| Formula | Symmetry | System | Theory | Remark | Result |
|---|---|---|---|---|---|
| lanthanum copper silicide (LaCuSi) | P-6m2 | - | r²SCAN | - | crystallographic density Dx 5.96 g/cm3; energy of cohesion 4.82 eV/atom; D(EF) 0.514 per eV per atom |
| Sr2Zr7O16 | R-3 | at 600 K | r²SCAN | - | third-order anharmonic force in classically sampled thermal configurations as a percent of the harmonic force 19; percent of heat-carrying phonon scattering due to four-phonon processes 8; Wigner coherence term as a percentage of total κL 28 |
| PtSTe2Y4 | P2/m | - | r2SCAN+rVV10 | - | Re εr at 633 nm wavelength 3.9; imaginary dielectric function ε2(633 nm) 5.0 |
| barium titanate (BaTiO3) | C2/c | - | r2SCAN shifted to the HSE06 gap | - | lowest photon energy with direct absorption coefficient α_dir ≥ 1 μm⁻¹ 5.84 eV; calculated energy difference ΔE (absorption onset minus band gap) 0.03 eV; lowest photon energy with direct absorption coefficient α_dir ≥ 10 μm⁻¹ 5.93 eV; direct contribution to the absorption coefficient at 589 nm 0.00 per μm; ideal solar conversion efficiency of a 0.5 micron thick PV cell without phonon-assisted absorption 0.0 % |
| CaCs2F2H2 | I4/mmm | - | r²SCAN | - | electron effective mass in the ab plane 0.56 m_e; electron effective mass along [001] 0.98 m_e |
| Pr2O2Te | I4/mmm | - | r²SCAN | - | Te 5p electron count per atom (filled states) 4.8; Te 5p-band center vs. VBM (occupied states) -1.55 eV |
| B4CaS7 | Pmn21 | calcium-site lanthanum (La_Ca), Δμ at the growth limit of lowest defect ΔHf | r2SCAN with HSE06 band edges | further charges may be stable | E_form at the VBM (q = +1) -1.53 eV; E_form at the VBM (q = -1) 3.96 eV |
| Ag3AsSe3 | C2/c | - | r2SCAN shifted to the HSE06 gap | - | calculated energy difference ΔE (absorption onset minus band gap) 0.11 eV; lowest photon energy with direct absorption coefficient α_dir ≥ 10 μm⁻¹ 2.45 eV; direct contribution to the absorption coefficient at 589 nm 0.45 per μm; ideal solar conversion efficiency of a 0.5 micron thick PV cell without phonon-assisted absorption 18.9 % |
| Zn-Ga compound Zn7Ga2 | P-31m | - | r²SCAN | - | PDOS(EF) of zinc 3d orbitals per eV per atom of Zn 0.008; PDOS(EF) of gallium 4s orbitals per eV per atom of Ga 0.083; PDOS(EF) of gallium 4p orbitals per eV per atom of Ga 0.29 |
| BrCl5Cu4 | Pmmn | - | HSE06 | - | calculated smallest direct gap 0.39 eV |
| Sr-Rh-Ir-Ga compound SrRhIr2Ga4 | R-3m | - | r²SCAN | - | average volume per atom 17.7 Å³/atom |
| double perovskite Ca2FeO6Sb | - | - | r2SCAN+U | - | electron mass 10° off the ab-plane normal 1.6 m_e; me* along b 2.3 m_e; effective electron mass at 10° to the a direction 2.5 m_e |
| copper nickel tantalum oxide (Cu2NiTaO6) | P1 | - | r2SCAN+U | - | mean atoms-in-molecules (AIM) basin volume for Cu 8.4 Å³; mean atoms-in-molecules (AIM) basin volume for Ni 8.9 Å³; mean atoms-in-molecules (AIM) basin volume for Ta 9.1 Å³; mean atoms-in-molecules (AIM) basin volume for O 11.6 Å³ |
| wolframite-type ScNbO4 | P2/c | Nb on Sc's site | DD-RSH-CAM | - | (+1/+2) double donor level above the valence band 4.24 eV; (+1/+2) double donor level below the conduction band 2.07 eV; (0/+1) donor level above the valence band 4.82 eV; (0/+1) donor level below the conduction band 1.49 eV; (-1/0) acceptor level above the valence band 5.27 eV; (-1/0) acceptor level below the conduction band 1.03 eV |
| C7H8N2O4 | P-1 | - | r2SCAN+SOC | - | hole-band spin splitting 0.00 meV; spin-splitting parameter α of the valence band 0.00 eV Å; spin-splitting energy ΔE (CB) 0.00 meV; k-linear conduction-band spin-splitting coefficient 0.00 eV Å |
| Cd4Se3Te | P-43m | interstitial cadmium diffusion, ion charge: 2, path: the easiest | HSE06 on a learned potential's paths | - | migration barrier 0.42 eV |
| Ti-Ta-Nb compound Ti5Ta5Nb2 | P-1 | - | r²SCAN | - | elastic constant C45 0.9 GPa; elastic constant C46 6.0 GPa; elastic constant C56 2.7 GPa |
| Sc-Pd-Cu compound Sc3PdCu8 | P3m1 | - | optPBE-vdW | - | mean density of states in a window of roughly ±0.4 eV centred on EF 0.634 states/eV per atom |
| ScZr3O | Pm-3m | - | AM05 | - | average volume per atom 18.2 Å³/atom |
| Ca2B6O11 | P21/c | Si on B's site, site 4e at 0.01 0.25 0.99 | r2SCAN with HSE06 band edges | - | (-1/+1) transition level above the valence band 5.17 eV; (-1/+1) transition level below the conduction band 2.35 eV |
| La2CeAu2Zn2Si4 | Immm | - | r²SCAN | - | magnetic polarization J 0.057 T; spin polarization at the Fermi level 5 % |
| strontium gold arsenide (Sr6Au5As) | Immm | - | r²SCAN | - | mean atoms-in-molecules (AIM) basin volume for Sr 19.5 Å³; mean atoms-in-molecules (AIM) basin volume for Au 35.6 Å³; mean atoms-in-molecules (AIM) basin volume for As 37.5 Å³ |
| thorium iridium sulfide (Th6IrS4) | Cmcm | - | r2SCAN, for the best-conducting or the mean polarisation | above a zero of ε1 at 2.98 eV that is too damped to count | lowest plasmon resonance energy (max-conductivity or avg. polarization) 13.68 eV |
| L21 AlCu2Hf | - | - | PBEsol+SOC | - | unscreened plasma energy ħω_pl 5.7 eV; RMS Fermi speed 0.76 ×10⁶ m/s; logarithmic average phonon frequency ω_log 12 meV; Allen–Dynes root-mean-square phonon frequency ω2 16 meV; electron-phonon coupling constant λ times mean square phonon energy 91 meV²; energy below which phonons contribute 50% of the EPC constant λ 10 meV |
| barium molybdenum oxide (Ba3Mo2O9) | R-3c | 300 K | r²SCAN | - | median mean free path of heat carriers 6.1 nm; thermal-conductivity-weighted median phonon group velocity 2.3 km s⁻¹; median τph (heat carriers) 2.8 ps |
| Mg-Au-Zn compound Mg5Au4Zn | P4/mmm | - | r²SCAN | - | average QTAIM charge of Mg 1.61 e; average QTAIM charge of Au -1.70 e; average QTAIM charge of Zn -1.25 e |
| cesium mercury uranium chloride (Cs2Hg2UCl6) | C2/m | - | r2SCAN+rVV10 shifted to the HSE06 gap | - | principal index of refraction at λ = 589 nm with vibration direction 10° from c 1.81; n(589 nm) nearly ⊥ bc 1.84; refractive index along the b axis at 589 nm 1.85 |
| triclinic iridium ditelluride | - | - | r2SCAN+rVV10 | - | average QTAIM charge of Ir -0.41 e; average QTAIM charge of Te 0.20 e |
| Sc-Ga-Sn compound ScGaSn2 | P4/mmm | - | r²SCAN | - | width of the energy range where the principal components of Re ε differ in sign 0.00 eV; average imaginary part of the interband relative permittivity (800–2500 nm) 65 |
| strontium scandium arsenide (SrScAs) | I4/mmm | - | r2SCAN+rVV10 | - | Sc 3d electron count per atom (filled states) 1.9; occupied Sc 3d band center relative to the Fermi level -1.67 eV; As 4s electron count per atom (filled states) 1.7; occupied As 4s band center relative to the Fermi level -11.32 eV; As 4p electron count per atom (filled states) 4.5; occupied As 4p band center relative to the Fermi level -3.31 eV |
| Ce-Au-In compound CeAu2In | Fm-3m | - | r²SCAN | - | absolute local spin moment on Ce including SOC 0.89 μB |
| cesium potassium silver fluoride (CsKAgF6) | C2 | - | HSE06 | - | calculated smallest direct gap 2.20 eV |